Br$_6$GdLi$_3$ in #5 by r2SCAN+rVV10 -> volume of the conventional unit cell (20 atoms) 517.2 Å³, volume per atom 25.86 Å³
RhSn$_2$ in #140 by PBEsol -> volume of the conventional unit cell (Z = 4) 232.9 Å³
Cu$_5$Zr in #191 by HSE06 -> volume of the conventional unit cell (Z = 1) 84.32 Å³, volume per atom 14.05 Å³
CaAuAg3 in I4mm by PBEsol -> volume of the conventional unit cell 207.5 Å³, number of formula units Z 2, volume per atom 20.75 Å³
LuRu2Si2 in I4/mmm by LAK -> volume of the conventional unit cell 164.2 Å³, number of formula units Z 2
La$_2$O$_{10}$Ti$_3$Zn in #119 by PET-OMAD-S (machine-learned potential) -> volume of the conventional unit cell (Z = 2) 390.6 Å³
6H-SZn by SevenNet-l3i5+D3(BJ) (machine-learned potential) -> volume of the conventional unit cell 234.1 Å³, number of atoms in the cell 12
K$_6$MgO$_4$ in #186 by r2SCAN+rVV10 -> volume of the conventional unit cell 398.6 Å³, number of formula units Z 2, volume per atom 18.12 Å³
Pt$_3$Sc$_3$Si$_2$ in #63 by r²SCAN -> volume of the conventional unit cell (32 atoms) 557.8 Å³
LaN$_2$Ni$_2$Sr in #115 by HSE06 -> volume of the conventional unit cell (6 atoms) 99.42 Å³
Ge$_2$Li$_2$Mg$_5$Te$_8$ in #164 by r2SCAN+rVV10 -> volume of the conventional unit cell 435.4 Å³, number of formula units Z 1
Co5Ge in C2/m by r²SCAN -> volume of the conventional unit cell (24 atoms) 267.8 Å³, volume per atom 11.16 Å³
AlGeInO$_6$Sn in #146 by PBEsol -> volume of the conventional unit cell (hexagonal axes) 348.3 Å³, number of formula units Z 3
ordered PdPtSi$_{0.75}$Ge$_{0.25}$ in #107 by HISS -> volume of the conventional unit cell 359.9 Å³, number of atoms in the cell 24, volume per atom 15.00 Å³
CdO in #225 by PBEsol -> volume of the conventional unit cell 103.2 Å³, number of formula units Z 4, volume per atom 12.90 Å³
Pt$_3$Sc$_4$Sn in #25 by r²SCAN -> volume of the conventional unit cell 158.3 Å³, number of atoms in the cell 8
AlB2N3 in Imm2 by PBEsol -> volume of the conventional unit cell (12 atoms) 86.97 Å³
Fe$_3$Mn$_3$Sn$_2$ in #187 by SevenNet-l3i5 (machine-learned potential) -> volume of the conventional unit cell 109.6 Å³, number of atoms in the cell 8
Bi$_2$MoO$_6$ in #121 by r²SCAN -> volume of the conventional unit cell 281.5 Å³, number of formula units Z 2, volume per atom 15.64 Å³
ZnZr2 in I4/mmm by MACE-MPA-0 (machine-learned potential) -> volume of the conventional unit cell (Z = 2) 122.1 Å³
MnRuFeAl in F-43m by r²SCAN (remark: not the ground state; doubtful) -> volume of the conventional unit cell (Z = 4) 210.9 Å³, volume per atom 13.18 Å³
AsGaO$_6$Ti in #150 by r2SCAN+rVV10 -> volume of the conventional unit cell 260.8 Å³, number of formula units Z 3, volume per atom 9.660 Å³
CoLiMnO$_4$ in #74 by r2SCAN+U -> volume of the conventional unit cell (Z = 4) 259.6 Å³, volume per atom 9.270 Å³
NbO$_4$Sc in #65 by MACE-MPA-0 (machine-learned potential) -> volume of the conventional unit cell 147.6 Å³, number of atoms in the cell 12